Computed values

Compound & Symmetry & Case & Method & Result \\
\hline
Ba2VO4 & I4/mmm & (100) plane strained biaxially by +2% & PBEsol+SOC & density of states within about 0.2 eV of the Fermi energy 0.556 states/eV per atom; largest single-site spin moment (m_max) 0.713 μ_B; magnitude of the largest atomic orbital magnetic moment 0.044 μ_B \\
Ba5Mg & P-62m & - & r2SCAN meta-GGA & density of states within about 0.2 eV of the Fermi energy 1.307 states/eV per atom; Drude plasma energy ħω_p averaged over directions 1.720 eV; ħω_p,ab 1.822 eV; c-axis Drude plasma frequency 1.496 eV; mean ρ0 × λ over crystal directions 42.75 10⁻¹⁶ Ω m²; basal-plane resistivity scaling figure of merit (ρ0λ) 40.93 10⁻¹⁶ Ω m² \\
FeCo3Si2 & C2/m & under an applied pressure of 10 GPa & r2SCAN meta-GGA & density of states within about 0.2 eV of the Fermi energy 0.665 states/eV per atom; degree of spin polarisation around EF -50.61 %; largest single-site spin moment (m_max) 2.828 μ_B \\
Zr4Ni & I4/mmm & - & r2SCAN meta-GGA & density of states within about 0.2 eV of the Fermi energy 1.045 states/eV per atom \\
hcp Ru & P63/mmc & - & LDA+SOC & density of states within about 0.2 eV of the Fermi energy 0.788 states/eV per atom; ⟨vF⟩ 6.825 10⁵ m/s \\
VW & Fd-3m & - & r2SCAN meta-GGA & density of states within about 0.2 eV of the Fermi energy 0.917 states/eV per atom; ⟨vF⟩ 5.025 10⁵ m/s \\
Pt3Au2 & R-3m & [11-20]–[0001] shear strain: +1.5% & DFT-LDA & density of states within about 0.2 eV of the Fermi energy 1.015 states/eV per atom \\
NiAu & Pm-3m & - & TPSS & density of states within about 0.2 eV of the Fermi energy 1.285 states/eV per atom; ⟨vF⟩ 2.466 10⁵ m/s \\